First-principles data

Task: estimate the r²SCAN+rVV10 result for CuPdAsSe2 [Cmc21].
Answer: volume of the conventional unit cell 387.4 Å³ and number of formula units Z 4

Q: What does r²SCANh give for Ca₃PClIBr [Pmmm]?
A: The unit cell volume is 208.5 Å³ and the number of formula units Z is 1.

Task: estimate the GGA-PBEsol result for HfTa₃Se₈ [Pmmm].
Answer: volume of the unit cell 279.2 Å³ and number of formula units Z 1

Q: What does r²SCAN+rVV10 give for Rb₆BrF₅ [C2/m]?
A: The unit cell volume (Z = 2) is 593.5 Å³.

Task: estimate the vdW-DF-cx result for La₂Zr₂BiSb [Fmm2].
Answer: unit cell volume (24 atoms) 674.1 Å³

Task: estimate the MACE-MPA-0 (machine-learned potential) result for ScAl3O6 [Cm].
Answer: volume of the conventional unit cell 198.0 Å³ and number of atoms in the cell 20

Task: estimate the PET-OMat-S (machine-learned potential) result for TiW₃CN₃ [Pmm2].
Answer: cell volume V 82.00 Å³ and number of atoms in the cell 8

Q: What does GGA-PBE give for NaLaSn₂O₆ [P4/mmm]?
A: The conventional cell volume is 136.4 Å³ and the number of atoms in the cell is 10.